Calculated properties

1. Mn2CeBa3O9 (P-3m1): r2SCAN+U unit cell volume (15 atoms) 202.2 Å³
2. LuYCl3F3 (Fmm2): GGA-PBEsol volume of the unit cell (Z = 4) 832.9 Å³
3. Sn2BiLiO6 (P4/mmm): SevenNet-0+D3(BJ) (machine-learned potential) unit cell volume (10 atoms) 132.4 Å³
4. Janus SnSSe: PBE+D3(BJ) cell volume V (3 atoms) 72.13 Å³
5. Cu (R-3m): rev-vdW-DF2 cell volume (hexagonal axes, 9 atoms) 107.3 Å³, volume per atom 11.93 Å³
6. NbPt2Ni (C2/m): r2SCAN+rVV10 volume of the unit cell 115.9 Å³, number of formula units Z 2
7. ordered Hf0.5Ti0.5O2 (P-4m2): r²SCAN unit-cell volume (6 atoms) 62.34 Å³
8. vacancy-ordered double perovskite cesium hexabromostannate(IV) (Fm-3m): MACE-MPA-0 (machine-learned potential) unit cell volume (Z = 4) 1423 Å³
9. AuCuSr2 (P2_1/m): r²SCAN unit cell volume 230.8 Å³, number of formula units Z 2
10. Fe3Te (P4/nmm): r2SCAN+rVV10 unit cell volume 287.2 Å³, number of atoms in the cell 16, volume per atom 17.95 Å³
11. InTlK2Cl8 (I-4): PET-OMAD-S (machine-learned potential) unit-cell volume 717.7 Å³, number of atoms in the cell 24
12. CdBeGe2As4 (I-4): r²SCAN unit cell volume 359.5 Å³, number of atoms in the cell 16